{"compound": "Zr₂CrMnFe₂", "space_group": "C2/m, monoclinic", "method": "GGA-PBEsol", "cell volume V [Å³]": 166.5, "number of atoms in the cell": 12, "volume per atom [Å³]": 13.88}
{"compound": "MoAs₂P₂", "space_group": "C2/c, monoclinic", "method": "r²SCAN", "cell volume V [Å³]": 359.8, "number of atoms in the cell": 20}